Calculated properties

According to DFT (r2SCAN), Sc2LaS3 (space group No. 164) has a mean Bader basin volume (La) of 22.6 Å³, a mean Bader basin volume (Sc) of 10.9 Å³ and a mean Bader basin volume (S) of 25.4 Å³.
According to DFT (r2SCAN), YIr2Si2 (space group I4/mmm) has a states at Fermi level with spin-orbit coupling of 0.35 per eV per atom and a cohesive energy with spin-orbit coupling of 6.39 eV/atom.
According to DFT (r2SCAN), Cd7Th6 (space group No. 55) has a unscreened plasma energy of free electrons of 1.97 eV, a least unscreened plasma energy over polarisations of 1.78 eV, a lowest plasmon of 12.33 eV, a plasmonic quality −ε1/ε2 at 633 nm of 0.66, a sunlight absorbed by an opaque piece of 28 % and a daylight through a 10 nm film of 16 %.
According to DFT (r2SCAN), ordered Mg0.5Cd0.5Sc (space group No. 123) has a volume of 22.3 Å³/atom.
At the r2SCAN+rVV10 shifted to the HSE06 gap level, C15H15N3S (space group No. 2) shows an onset of direct absorption at 1 per μm of 3.53 eV, a calculated onset above band gap of 0.17 eV, an onset of direct absorption at 10 per μm of 3.66 eV, a direct absorption at 589 nm of 0.00 per μm and an efficiency of an ideal solar cell 0.5 μm thick by direct absorption of 1.1 %.
As measured, Ga2Te3 (sphalerite, F-43m) has a thermal conductivity of 0.469 W/(m K) (300 K, lattice part). According to r2SCAN+rVV10, Ga2Te3 (space group Imm2) (at 300 K) has a lattice thermal conductivity of 4.0 W/(m K), an isotopically pure lattice thermal conductivity of 4.1 W/(m K), a lattice thermal conductivity in 100 nm grains of 2.8 W/(m K), a lattice thermal diffusivity of 3.1 mm²/s, an isochoric heat capacity of 1.27 MJ/(m³ K) and a heat capacity weighted anharmonic linewidth percent of frequency of 1.2.
According to hybrid DFT (HSE06), AuCr2N (space group No. 59) (remark: not the ground state; doubtful) has a density of states within about 0.2 eV of the Fermi level of 0.598 states/eV per atom.
According to HSE06 + SOC, hole carriers in Sb2SeS2 (space group No. 62) has a Seebeck coefficient at 900 K (doping 1e+18 per cm³) of 225 μV/K, a Seebeck coefficient at 900 K (doping 1e+19 per cm³) of 367 μV/K, a Seebeck coefficient at 900 K (doping 1e+20 per cm³) of 208 μV/K and a Seebeck coefficient at 900 K (doping 1e+21 per cm³) of 100 μV/K.
At the r2SCAN with HSE06 band edges level, Ga_Ca in CaGaO4B (space group No. 37) (in the growth that favours it most) shows a formation energy with Fermi level in mid gap of 0.93 eV.
According to HSE06 + SOC, electrons in MgGaAlS4 (space group I-4) has a highest power factor over relaxation time (with a coefficient of at least 100 microvolt per K, 300 K) of 2.2 ×10¹⁰ W/(m K² s) and a highest power factor over relaxation time (with a coefficient of at least 100 microvolt per K, 600 K) of 30 ×10¹⁰ W/(m K² s).
According to r2SCAN+rVV10, Bi9La2Sr (space group No. 123) has an energy of formation of -0.60 eV/atom.
According to DFT (r2SCAN), PdTiZr2N (space group No. 123) has an absorption of a small sphere in water (400 to 700 nm) of 17 μm²/μm³ and an absorption of a small sphere in water (700 to 1350 nm) of 5.9 μm²/μm³.
According to DFT (r2SCAN), the (0001) face of InTi2N MAX phase has a surface energy of 1.92 J/m2.
At the hybrid DFT (HSE06) level, Bi2CO3F4 (space group No. 40) shows a calculated band gap of 5.57 eV.
According to r2SCAN+rVV10 shifted to the HSE06 gap, Na2Bi2PaSe6 (space group C2/m) has a calculated onset above band gap of 0.17 eV, an onset of direct absorption at 10 per μm of 4.03 eV, a direct absorption at 589 nm of 0.00 per μm and an efficiency of an ideal solar cell 0.5 μm thick by direct absorption of 9.7 %.
According to r2SCAN+rVV10, the (100) face of CrPrSe3 (space group No. 62) has a surface energy of 0.84 J/m2.